DFT results

Within r2SCAN, YCoB₄ (I4/mmm) is found to have a field gradient Vzz (Co) of -4.42 ×10²¹ V/m², a field gradient's asymmetry (Co) of 0.57, a quadrupole coupling size (Co) of 44.9 MHz and a highest NQR line (Co) of 9.30 MHz.

Within r2SCAN, BaSr₂TiO₅ (Immm) is found to have a field gradient Vzz (Ba) of 16.7 ×10²¹ V/m², a field gradient's asymmetry (Ba) of 0.08, a quadrupole coupling size (Ba) of 95.5 MHz, a highest NQR line (Ba) of 47.8 MHz, a field gradient Vzz (Sr) of -6.79 ×10²¹ V/m² and a field gradient's asymmetry (Sr) of 0.56.

SrMgGa₃ (Cmcm) was studied in r2SCAN, where its field gradient Vzz (Sr) equals 0.57 ×10²¹ V/m², its field gradient's asymmetry (Sr) equals 0.89, its quadrupole coupling size (Sr) equals 4.18 MHz, its highest NQR line (Sr) equals 0.649 MHz, its field gradient Vzz (Mg) equals -1.48 ×10²¹ V/m² and its field gradient's asymmetry (Mg) equals 0.59.

Within r2SCAN+rVV10, AgW₆Te₆ (C2/m) is found to have a field gradient Vzz (Ag) of -5.50 ×10²¹ V/m² and a field gradient's asymmetry (Ag) of 0.01.

BiSc₃Te₂ (I4/mmm) was studied in r2SCAN+rVV10, where its field gradient Vzz (Bi) equals -0.25 ×10²¹ V/m², its field gradient's asymmetry (Bi) equals 0.00, its quadrupole coupling size (Bi) equals 2.53 MHz, its highest NQR line (Bi) equals 0.421 MHz, its field gradient Vzz (Te) equals -0.48 ×10²¹ V/m² and its field gradient's asymmetry (Te) equals 0.00.

Pd₃PtGe₂ (Ibam) was studied in r2SCAN, where its field gradient Vzz (Ge) equals -7.11 ×10²¹ V/m², its field gradient's asymmetry (Ge) equals 0.07, its quadrupole coupling size (Ge) equals 33.7 MHz and its highest NQR line (Ge) equals 5.61 MHz.

Within r2SCAN, Ca₃PdAg₈ (R3m) is found to have a field gradient Vzz (Pd) of -0.54 ×10²¹ V/m², a field gradient's asymmetry (Pd) of 0.00, a quadrupole coupling size (Pd) of 8.57 MHz and a highest NQR line (Pd) of 2.57 MHz.

Within r2SCAN+rVV10, YSnTe3 (C2/m) is found to have a field gradient Vzz (Y) of -3.03 ×10²¹ V/m², a field gradient's asymmetry (Y) of 0.10, a field gradient Vzz (Sn) of -13.9 ×10²¹ V/m² and a field gradient's asymmetry (Sn) of 0.02.